DFT results

r2SCAN, against HSE06's band edges gives interstitial Sb in zinc-blende CdSe [F-43m] a donor level below the CBM of 0.43 eV and a trap depth of the deepest defect level, relative to the nearest band edge of 0.70 eV. r2SCAN, against HSE06's band edges predicts that the point defect Mn_Ti in pre-perovskite PbTiO₃ [I4/m] has a donor level below the CBM of 3.00 eV, an acceptor transition level relative to the valence band maximum of 2.20 eV and a trap depth of the deepest defect level, relative to the nearest band edge of 1.32 eV.